Within PBEsol, NaAlS2 [I-4m2] is found to have a min. optical phonon freq. at Γ (imag. as negative) of 90.65 1/cm, a direction-averaged optical dielectric constant of 4.620, an orientationally averaged refractive index in the long-wavelength limit of 2.149 and a refractive index difference ne − no of -0.075.
MgScPtAu [F-43m] was studied in PBEsol, where its min. optical phonon freq. at Γ (imag. as negative) equals 69.33 1/cm, its e-ph coupling constant equals 0.465 and its electron mean free path λ (300 K) equals 7.338 nm.
Within MACE-MPA-0 (machine-learned potential), Pb6CdTe7 [I4/mmm] is found to have a min. optical phonon freq. at Γ (imag. as negative) of -52.61 1/cm.
α-iron disilicide (biaxially strained by -2.4% in the (001) plane) was studied in SG4, where its min. optical phonon freq. at Γ (imag. as negative) equals 237.2 1/cm.